First-principles data

Q: What does DFT (PBE) give for orthorhombic Cu2ZnO3 (space group Immm)?
A: The conventional cell volume (Z = 2) is 117.7 Å³.

Q: What does PET-OMat-S (machine-learned potential) give for trigonal InGaPSb (space group P3m1)?
A: The unit-cell volume is 112.7 Å³ and the number of atoms in the cell is 4.

Task: estimate the r2SCAN meta-GGA result for NaCo3O6 (space group Cmcm).
Answer: unit cell volume 450.8 Å³, number of formula units Z 4 and volume per atom 11.27 Å³

Task: estimate the MACE-MPA-0 (machine-learned potential) result for HfTi2N2O (space group I4mm).
Answer: volume of the unit cell (12 atoms) 127.8 Å³